First-principles data

Q: What does r²SCAN shifted to the HSE06 gap give for barium hexafluorotitanate (BaTiF₆) (Fm3̄m)?
A: The E_onset (direct absorption, α = 10/μm) is 7.70 eV, the direct optical absorption coefficient α at λ = 589 nm is 0.00 per μm and the photovoltaic efficiency limit of a 0.5 μm film from direct optical transitions is 0.0 %.

Q: What does r²SCAN shifted to the HSE06 gap+SOC give for I8 Li6 Zn1 (Fm3̄m)?
A: The E_onset (direct absorption, α = 10/μm) is 4.58 eV, the direct optical absorption coefficient α at λ = 589 nm is 0.00 per μm and the photovoltaic efficiency limit of a 0.5 μm film from direct optical transitions is 4.8 %.

Q: What does r²SCAN shifted to the HSE06 gap give for KLiBaZnF6 (F-43m)?
A: The E_onset (direct absorption, α = 10/μm) is 9.77 eV, the direct optical absorption coefficient α at λ = 589 nm is 0.00 per μm and the photovoltaic efficiency limit of a 0.5 μm film from direct optical transitions is 0.0 %.

Q: What does r²SCAN+rVV10 shifted to the HSE06 gap give for Au1 Br1 Cl2 Cs1 (I4/mmm)?
A: The E_onset (direct absorption, α = 10/μm) is 1.19 eV and the photovoltaic efficiency limit of a 0.5 μm film from direct optical transitions is 31.5 %.

Q: What does r²SCAN+U shifted to the HSE06 gap give for cobalt sulfate (CoSO₄) (F4̄3m)?
A: The E_onset (direct absorption, α = 10/μm) is 5.16 eV, the direct optical absorption coefficient α at λ = 589 nm is 0.00 per μm and the photovoltaic efficiency limit of a 0.5 μm film from direct optical transitions is 0.0 %.

Task: estimate the r²SCAN+rVV10 shifted to the HSE06 gap result for Cd3 Cl12 Mg1 Rb4 (Im3̄m).
Answer: E_onset (direct absorption, α = 10/μm) 5.87 eV, direct optical absorption coefficient α at λ = 589 nm 0.00 per μm and photovoltaic efficiency limit of a 0.5 μm film from direct optical transitions 0.0 %

Task: estimate the r²SCAN+rVV10 shifted to the HSE06 gap result for Cl6 Li1 P1 Rb2 (Fm3̄m).
Answer: E_onset (direct absorption, α = 10/μm) 3.78 eV, direct optical absorption coefficient α at λ = 589 nm 0.00 per μm and photovoltaic efficiency limit of a 0.5 μm film from direct optical transitions 0.3 %

Task: estimate the r²SCAN shifted to the HSE06 gap result for K2 O6 Te1 Th1 (Fm3̄m).
Answer: E_onset (direct absorption, α = 10/μm) 5.99 eV, direct optical absorption coefficient α at λ = 589 nm 0.00 per μm and photovoltaic efficiency limit of a 0.5 μm film from direct optical transitions 0.0 %

Q: What does r²SCAN shifted to the HSE06 gap give for Na3 Np2 S6 Ti1 (C2/m)?
A: The E_onset (direct absorption, α = 10/μm) is 1.30 eV and the photovoltaic efficiency limit of a 0.5 μm film from direct optical transitions is 22.9 %.

Q: What does r²SCAN shifted to the HSE06 gap give for O6 Pt1 Pu1 Ra2 (Fm3̄m)?
A: The E_onset (direct absorption, α = 10/μm) is 3.08 eV, the direct optical absorption coefficient α at λ = 589 nm is 0.00 per μm and the photovoltaic efficiency limit of a 0.5 μm film from direct optical transitions is 7.0 %.

Q: What does r²SCAN+rVV10 shifted to the HSE06 gap give for RbSrCl3 (Pm-3m)?
A: The E_onset (direct absorption, α = 10/μm) is 7.23 eV, the direct optical absorption coefficient α at λ = 589 nm is 0.00 per μm and the photovoltaic efficiency limit of a 0.5 μm film from direct optical transitions is 0.0 %.

Q: What does r²SCAN shifted to the HSE06 gap give for Ba1 Na1 O6 Tb1 W1 (F4̄3m)?
A: The E_onset (direct absorption, α = 10/μm) is 4.52 eV, the direct optical absorption coefficient α at λ = 589 nm is 0.00 per μm and the photovoltaic efficiency limit of a 0.5 μm film from direct optical transitions is 0.0 %.